Calculated properties

Compound & Space group & Theory & Remark & Total magnetic moment [μB/formula unit] \\
\hline
U2NiZnSn2 & P-6m2 & vdW-DF-cx & another spin order may be lower & 4.64 \\
Ti3B3N & Cmcm & r2SCAN & - & 0.00 \\
NiMnFeNbO6 & R3 & r2SCAN+rVV10 & - & 2.0 \\
VPS & Pmn21 & r2SCAN & - & 0.00 \\
Ca3IrO6 & Fm-3m & PBEsol+SOC & - & 0.04 \\
Na2Se & P6_3/mmc & r2SCAN & - & 0.00 \\
CoCu7 & P-6m2 & BLYP & another spin order may be lower & 1.14 \\
RuIr2O7 & P-1 & r2SCAN+rVV10 & - & 0.00 \\
CuHgF5 & C2/m & SCAN+rVV10 & other calculations of this phase find no net moment & 1.80 \\
Mg2Al2Po5 & P-3m1 & r2SCAN & - & 0.00 \\
GaTa3N4 & Pm-3m & r2SCAN & - & 0.00 \\
Na2MnPt3 & R-3m & r2SCAN & - & 0.00 \\
YBe4Al4P8 & P-3m1 & r2SCAN & - & 0.00 \\
Al7CrTa16O48 & Cmmm & r2SCAN & - & 0.00 \\
FeRuPt & I4mm & v2-sregTM & not the ground state & 1.85 \\
PbSn11N16 & P-4m2 & HSE06 & - & 0.00 \\
PmMg15Sn8 & F-43m & r2SCAN & 4f moments left out & 0.00 \\
ScV2MoC3H & R3m & r2SCAN & - & 0.00 \\
Bi2C40(CO3)3 & P3 & r2SCAN+rVV10 & - & 0.00 \\
EuMnPO & Pmc2_1 & r2SCAN & - & 0.00 \\
Zr2SbSe5I & C2/m & r2SCAN+rVV10 & - & 0.00 \\
InOI & Pmmn & r2SCAN+rVV10 & - & 0.00 \\
HfZrMoCo & P4mm & vdW-DF2 & - & 0.42 \\
LiB & P-42m & r2SCAN & - & 0.00 \\